Compound; Symmetry; Theory; Result
ScTaIn2 intermetallic; Cmmm, orthorhombic; DFT-PBEsol; cell volume V (Z = 2) 159.5 Å³
Sc3Zr3MnTe2 (scandium zirconium manganese telluride); P-62m, hexagonal; DFT-r2SCAN; unit-cell volume (Z = 1) 200.7 Å³
CuMgF5; C2/c; DFT-r2SCAN; "cell volume (28 atoms) 347.5 Å³; volume per atom 12.41 Å³"
Fe1 O6 P2; C2/c, monoclinic; r2SCAN+U; volume of the unit cell (72 atoms) 877.7 Å³
BaIn2O4 (barium indium oxide); P6_3/mmc, hexagonal; r2SCANh; cell volume (Z = 2) 235.5 Å³
CaPtGa2; Cmcm; DFT-r2SCAN; "unit cell volume 304.6 Å³; number of formula units Z 4; volume per atom 19.04 Å³"
bcc Li; -; MACE-MPA-0 (machine-learned potential); "unit cell volume 40.34 Å³; number of atoms in the cell 2"
PbCdSe2 (lead cadmium selenide); P-6m2, hexagonal; DFT (LDA); "unit cell volume (8 atoms) 253.1 Å³; volume per atom 31.63 Å³"
TiRuS3 (titanium ruthenium sulfide); R3c, rhombohedral; r2SCAN+rVV10; "cell volume V (hexagonal axes) 498.3 Å³; number of formula units Z 6"
Sc2S3 (scandium sulfide); Pnma, orthorhombic; r2SCAN+D3(BJ)-ATM; "unit cell volume (20 atoms) 366.2 Å³; volume per atom 18.31 Å³"
FrCsMnF5 (francium cesium manganese fluoride); Pmmm, orthorhombic; DFT-r2SCAN; "volume of the unit cell 178.0 Å³; number of atoms in the cell 8; volume per atom 22.25 Å³"
LaAgF4 (lanthanum silver fluoride); P4/mmm, tetragonal; BLYP; "volume of the conventional unit cell 100.9 Å³; number of atoms in the cell 6"